Calculated properties

When electrons in Ba2InNbO6 in Fm-3m is calculated with HSE06 with spin–orbit coupling, the Seebeck coefficient S at T = 300 K and doping concentration 1e+18 cm⁻³ is -734 μV/K, the Seebeck coefficient S at T = 300 K and doping concentration 1e+19 cm⁻³ is -536 μV/K, the Seebeck coefficient S at T = 300 K and doping concentration 1e+20 cm⁻³ is -340 μV/K and the Seebeck coefficient S at T = 300 K and doping concentration 1e+21 cm⁻³ is -158 μV/K.